Calculated properties

r²SCAN predicts that CuS (copper sulfide) (P6$_{3}$mc, No. 186) has an energy above the ground-state hull of 32 meV/atom, a cohesive energy per atom of 3.68 eV per atom, a density of states at the Fermi level of 0.77 per eV per atom, a band value of the electronic specific heat coefficient of 3.60 mJ/(mol K²) and a density ρ of 4.61 g cm⁻³. When CuS (P63/mmc) is measured, the cohesive energy is 670.2 kJ/mol (standard enthalpy of atomisation at 298 K). When CuS (covellite, P63/mmc) is measured, the density is 4.68 g/cm³ (specific gravity).

r²SCAN predicts that the Sr-Mg-Cu compound Sr$_{2}$MgCu$_{2}$ (Immm, No. 71) has an energy above the ground-state hull of 69 meV/atom, a cohesive energy per atom of 2.64 eV per atom, a density of states at the Fermi level of 0.56 per eV per atom, a band value of the electronic specific heat coefficient of 6.60 mJ/(mol K²) and a density ρ of 4.09 g cm⁻³.

r²SCAN predicts that the Sr-Mg-Zn compound SrMg$_{5}$Zn$_{3}$ (Cmcm, No. 63) has an energy above the ground-state hull of 64 meV/atom, a cohesive energy per atom of 1.72 eV per atom, a density of states at the Fermi level of 0.38 per eV per atom, a band value of the electronic specific heat coefficient of 8.10 mJ/(mol K²) and a density ρ of 3.20 g cm⁻³.

r²SCAN predicts that the Y-Pd-Ga compound Y$_{6}$Pd$_{5}$Ga (Cmmm, No. 65) has an energy above the ground-state hull of 55 meV/atom, a cohesive energy per atom of 4.85 eV per atom, a density of states at the Fermi level of 0.64 per eV per atom, a band value of the electronic specific heat coefficient of 18.2 mJ/(mol K²) and a density ρ of 7.24 g cm⁻³.

r²SCAN gives ordered CuTe$_{0.75}$S$_{0.25}$ (Pmn2$_{1}$, No. 31) an energy above the ground-state hull of 41 meV/atom, a cohesive energy per atom of 3.27 eV per atom, a density of states at the Fermi level of 0.69 per eV per atom, a band value of the electronic specific heat coefficient of 3.26 mJ/(mol K²), a density ρ of 6.13 g cm⁻³ and a DFT+SOC formation energy of -0.100 eV per atom.

r²SCAN gives the Ag-Au-Bi compound AgAu$_{4}$Bi (P6/mmm, No. 191) an energy above the ground-state hull of 109 meV/atom, a cohesive energy per atom of 3.08 eV per atom, a density of states at the Fermi level of 0.33 per eV per atom, a band value of the electronic specific heat coefficient of 4.68 mJ/(mol K²), a density ρ of 15.46 g cm⁻³ and a DFT+SOC formation energy of 0.110 eV per atom.

r²SCAN predicts that the La-Mg-Co compound LaMgCo (P$\bar{6}$2m, No. 189) has an energy above the ground-state hull of 164 meV/atom, a cohesive energy per atom of 3.39 eV per atom, a density of states at the Fermi level of 0.76 per eV per atom, a band value of the electronic specific heat coefficient of 5.34 mJ/(mol K²) and a density ρ of 5.27 g cm⁻³.

r²SCAN predicts that NiIrB (F-43m) has an energy above the ground-state hull of 2 meV/atom, a cohesive energy per atom of 6.23 eV per atom, a density of states at the Fermi level of 0.59 per eV per atom, a band value of the electronic specific heat coefficient of 4.20 mJ/(mol K²), a density ρ of 13.38 g cm⁻³ and a DFT+SOC formation energy of -0.232 eV per atom.

r²SCAN predicts that the Cu-Au-In compound Cu$_{2}$AuIn$_{4}$ (R$\bar{3}$m, No. 166) has an energy above the ground-state hull of 48 meV/atom, a cohesive energy per atom of 3.09 eV per atom, a density of states at the Fermi level of 0.33 per eV per atom, a band value of the electronic specific heat coefficient of 5.53 mJ/(mol K²), a density ρ of 9.03 g cm⁻³ and a DFT+SOC formation energy of -0.126 eV per atom.

r²SCAN gives VCr2PtN (P4/mmm) an energy above the ground-state hull of 81 meV/atom, a cohesive energy per atom of 5.07 eV per atom, a density of states at the Fermi level of 0.56 per eV per atom, a band value of the electronic specific heat coefficient of 6.60 mJ/(mol K²), a density ρ of 10.03 g cm⁻³ and a DFT+SOC formation energy of -0.650 eV per atom.

r²SCAN predicts that Y$_{3}$Au$_{7}$Ge$_{4}$ (yttrium gold germanide) (C2/m, No. 12) has an energy above the ground-state hull of 33 meV/atom, a cohesive energy per atom of 4.30 eV per atom, a density of states at the Fermi level of 0.25 per eV per atom, a band value of the electronic specific heat coefficient of 8.3 mJ/(mol K²), a density ρ of 11.76 g cm⁻³ and a DFT+SOC formation energy of -0.617 eV per atom.

r²SCAN predicts that NSiZr$_{3}$ (Cmcm, No. 63) has an energy above the ground-state hull of 0.0 meV/atom, a cohesive energy per atom of 6.61 eV per atom, a density of states at the Fermi level of 0.43 per eV per atom, a band value of the electronic specific heat coefficient of 5.05 mJ/(mol K²) and a density ρ of 6.31 g cm⁻³.

r²SCAN predicts that the Y-Co-Ir-Ga compound YCoIr$_{2}$Ga$_{4}$ (R$\bar{3}$m, No. 166) has an energy above the ground-state hull of 101 meV/atom, a cohesive energy per atom of 4.86 eV per atom, a density of states at the Fermi level of 0.41 per eV per atom, a band value of the electronic specific heat coefficient of 7.68 mJ/(mol K²), a density ρ of 10.53 g cm⁻³ and a DFT+SOC formation energy of -0.543 eV per atom.

r2SCAN+rVV10 predicts that VBi (Pmma) has an energy above the ground-state hull of 84 meV/atom, a cohesive energy per atom of 3.69 eV per atom, a density of states at the Fermi level of 0.45 per eV per atom, a band value of the electronic specific heat coefficient of 2.12 mJ/(mol K²), a density ρ of 9.42 g cm⁻³ and a DFT+SOC formation energy of 0.084 eV per atom.

r²SCAN gives Fe2Pd6Au (C2/m) an energy above the ground-state hull of 22 meV/atom, a cohesive energy per atom of 4.28 eV per atom, a density of states at the Fermi level of 0.63 per eV per atom, a band value of the electronic specific heat coefficient of 13.41 mJ/(mol K²), a density ρ of 11.85 g cm⁻³ and a DFT+SOC formation energy of -0.137 eV per atom.

r²SCAN predicts that La$_{2}$YO$_{3}$ (lanthanum yttrium oxide) (P$\bar{3}$m1, No. 164) has an energy above the ground-state hull of 65 meV/atom, a cohesive energy per atom of 6.50 eV per atom, a density of states at the Fermi level of 0.48 per eV per atom, a band value of the electronic specific heat coefficient of 6.84 mJ/(mol K²) and a density ρ of 7.19 g cm⁻³.